DFT results

* GaRu8Si3V4 (space group Pmmm, No. 47): r2SCAN (remark: another spin order may be lower) net moment 2.69 μB/formula unit
* BV2 (space group Cmcm, No. 63): r2SCAN net moment per formula unit 0.00 μB
* NbO4Ti (space group Pc, No. 7): PBE net magnetisation per formula unit 0.94 μ_B
* Ag2NiO3 (space group C2/m, No. 12): r2SCAN+U total magnetic moment 0.00 μB per formula unit
* HfV3O8 (space group C222): LAK (remark: another spin order may be lower) magnetic moment per formula unit 3.0 μB
* VW8Os (space group I4/mmm): r2SCAN net magnetic moment 0.00 μB/formula unit
* Ti2AgAl3 (space group R-3m): TM total magnetic moment 1.05 μB per formula unit
* Nb3O6Y (space group C2/m, No. 12): r2SCAN net magnetic moment 0.00 μB per formula unit